## Sr₄MoO₆ [#167], compare: mixture
PBEsol results
GGA-PBEsol atomic volume: 14.73 Å³/atom
E_form at the PBEsol level: -2.608 eV atom⁻¹
PBEsol max. site moment: 0.85 μ_B